Simulation summary

| formula | symmetry | theory | calculated height of the onset of absorption above the band gap [eV] | birefringence at 589 nm | refractive index at 589 nm |
|---|---|---|---|---|---|
| La1 O1 P1 Zn1 | P4/nmm, No. 129 | an independent-particle absorption spectrum (r2SCAN, shifted to HSE06's gap) | 1.23 | 0.272 | 3.08 |